DFT results

Calculations on ordered Mg₀.₇₅Zn₀.₂₅O (Pm3̄m) with ensemble Monte Carlo (on r2SCAN's valleys corrected by HSE06) yield a MC-simulated electron mobility μn along the applied field of 320 cm2/V·s, an average energy per electron in an electric field of 300 kV/cm of 0.094 eV, an electron v_avg from x = 0 to 50 nm under an applied field of 300 kV/cm of 1.77 10⁷ cm/s and an electron drift velocity at 300 kV/cm of 1.84 10⁷ cm/s.